First-principles data

1. HgInN$_3$O$_6$ in R3: DFT-r2SCAN conventional cell volume (hexagonal axes) 487.7 Å³, number of formula units Z 3, volume per atom 14.78 Å³
2. Ag3NSeO3 in R3c: r2SCAN+rVV10 conventional cell volume (hexagonal axes, Z = 6) 697.4 Å³
3. rocksalt OZn: PET-OMAD-S (machine-learned potential) conventional cell volume 77.71 Å³, number of formula units Z 4
4. InAlSb2 in P3m1: DFT-PBE conventional cell volume 132.8 Å³, number of formula units Z 1
5. O$_{21}$Y$_{10}$ in P$\bar{1}$: r2SCAN+rVV10 conventional cell volume (Z = 2) 780.6 Å³, volume per atom 12.59 Å³
6. In$_3$NP$_2$ in C222: DFT-r2SCAN conventional cell volume (Z = 4) 526.1 Å³
7. Hg$_5$Se$_2$Te$_3$ in Imm2: Stillinger-Weber (force field) conventional cell volume 627.6 Å³, number of formula units Z 2
8. CrGa in P2$_1$3: DFT-r2SCAN (remark: not the ground state; doubtful) conventional cell volume (Z = 4) 105.7 Å³
9. Na2CuAgCo4O8 in P-1: PET-OMAD-S (machine-learned potential) conventional cell volume 153.2 Å³, number of formula units Z 1, volume per atom 9.573 Å³
10. BC$_2$Ta$_6$Zr$_3$ in C2/m: DFT-PBEsol conventional cell volume (Z = 2) 387.5 Å³, volume per atom 16.15 Å³
11. Ba$_2$O$_9$SrTi$_3$ in Pm: SevenNet-0 (machine-learned potential) conventional cell volume (Z = 1) 197.7 Å³
12. Ca$_4$MgS$_5$ in Immm: DFT-r2SCAN conventional cell volume 441.8 Å³, number of formula units Z 2, volume per atom 22.09 Å³
13. LiMg$_5$NiO$_8$Sc in P4/mmm: r2SCAN+U conventional cell volume 150.2 Å³, number of formula units Z 1, volume per atom 9.390 Å³
14. CdH$_6$IrNa in F$\bar{4}$3m: DFT-r2SCAN conventional cell volume 335.5 Å³, number of atoms in the cell 36
15. CGaNbZr in P$\bar{6}$m2: HISS conventional cell volume (Z = 2) 122.4 Å³
16. Na$_7$O$_6$Ta in R3: DFT-PBEsol conventional cell volume (hexagonal axes) 546.7 Å³, number of atoms in the cell 42, volume per atom 13.02 Å³